Computed values

Nb$_{3}$V$_{5}$ in Cmmm by PET-OMat-S (machine-learned potential) -> volume of the conventional unit cell 245.8 Å³, number of formula units Z 2, volume per atom 15.36 Å³
Hf$_{4}$InGaC$_{2}$ in P$\bar{6}$m2 by HSE06 hybrid DFT -> volume of the conventional unit cell 135.8 Å³, number of formula units Z 1
Ba$_{2}$CuWO$_{6}$ in I4/mmm by DFT (PBEsol) -> volume of the conventional unit cell 264.8 Å³, number of atoms in the cell 20
gamma-silver iodide by GFN1-xTB (tight binding) -> volume of the conventional unit cell (8 atoms) 287.7 Å³
TlHf$_{3}$S$_{6}$ in P$\bar{6}$2m by r2SCAN meta-GGA -> volume of the conventional unit cell 503.4 Å³, number of formula units Z 2
SbGaPAs in R3m by PET-OMAD-S (machine-learned potential) -> volume of the conventional unit cell (hexagonal axes) 319.2 Å³, number of formula units Z 3
In$_{3}$Ga$_{3}$Sb$_{2}$P$_{4}$ in Cm by DFT (PBEsol) -> volume of the conventional unit cell (24 atoms) 604.6 Å³
GdSb$_{12}$As$_{10}$PTe$_{36}$ in Cm by r2SCAN+rVV10 -> volume of the conventional unit cell (Z = 2) 3782 Å³
SrCu2Al3 in P6/mmm by SevenNet-l3i5 (machine-learned potential) -> volume of the conventional unit cell (6 atoms) 110.1 Å³
BaB$_{5}$C$_{2}$N$_{2}$H$_{3}$ in Cm by HSE06 hybrid DFT -> volume of the conventional unit cell (Z = 2) 263.9 Å³, volume per atom 10.15 Å³
KNaO2 in I4122 by r2SCAN meta-GGA -> volume of the conventional unit cell 593.6 Å³, number of formula units Z 8
SrN2 in I4/mmm by HSE06 hybrid DFT -> volume of the conventional unit cell 93.00 Å³, number of atoms in the cell 6
Ta$_{3}$Mn$_{3}$Sb$_{2}$ in Pmm2 by SevenNet-l3i5 (machine-learned potential) -> volume of the conventional unit cell (8 atoms) 135.0 Å³
Bi2 Ir1 Sc6 in P-62m, no. 189 by r2SCAN meta-GGA -> volume of the conventional unit cell (Z = 1) 209.8 Å³, volume per atom 23.31 Å³
RbNaMg$_{2}$P$_{2}$ in P4mm by r2SCAN+D4 -> volume of the conventional unit cell 149.4 Å³, number of formula units Z 1
Fe2NiPd in P4/nmm by DFT (PBEsol) -> volume of the conventional unit cell 96.02 Å³, number of atoms in the cell 8, volume per atom 12.00 Å³